At the PBEsol level, TlMnF3 (Pm-3m) (remark: not the ground state) shows a unit cell volume (5 atoms) of 75.91 Å³. At the SevenNet-l3i5 (machine-learned potential) level, tetragonal Ag2 Ge1 Mg1 Te4 (#121) shows a unit cell volume of 528.1 Å³ and a number of atoms in the cell of 16. According to r2SCAN, orthorhombic Ge1 Mg4 O12 Pb1 V2 (#24) has a unit cell volume (Z = 4) of 946.4 Å³. According to r2SCAN, orthorhombic B2 Ba3 F1 Li1 Nb2 O11 (#38) has a unit cell volume of 544.0 Å³ and a number of formula units Z of 2. At the r2SCAN level, rhombohedral Co1 Cr1 F6 (#148) (remark: not the ground state) shows a unit cell volume (hexagonal axes) of 282.8 Å³ and a number of atoms in the cell of 24. According to HSE06, orthorhombic Cu2 Na1 O12 Ta4 (#71) has a unit cell volume (38 atoms) of 438.1 Å³ and a volume per atom of 11.53 Å³. According to HSE06, Hf6PtPd (Pm-3) has a unit cell volume (Z = 1) of 158.4 Å³. At the PBE+D3 level, portlandite (hydrated lime) shows a unit cell volume of 53.20 Å³ and a number of formula units Z of 1. At the r2SCAN level, orthorhombic La2 N4 P1 (#62) shows a unit cell volume of 394.2 Å³ and a number of atoms in the cell of 28. At the PBEsol level, corundum-type Mg4Ta2O9 shows a unit cell volume of 324.0 Å³, a number of atoms in the cell of 30 and a volume per atom of 10.80 Å³. At the r2SCAN level, cubic Re1 S1 Te1 (#216) shows a unit cell volume (48 atoms) of 1041 Å³ and a volume per atom of 21.69 Å³. At the r2SCAN level, cubic Cm2Zr2O7 (#227) shows a unit cell volume (88 atoms) of 1215 Å³. At the PBEsol level, KH2OBr3 (Pc) shows a unit cell volume of 325.0 Å³ and a number of atoms in the cell of 14. At the optB88-vdW level, tetragonal Mg1 S2 Zn1 (#115) shows a unit cell volume (4 atoms) of 87.85 Å³. According to r2SCAN, tetragonal Au1 Ni1 Sn4 (#123) has a unit cell volume (Z = 1) of 136.0 Å³. At the r²SCAN+U level, Cu3WO5 (Pm) shows a unit cell volume (72 atoms) of 924.5 Å³.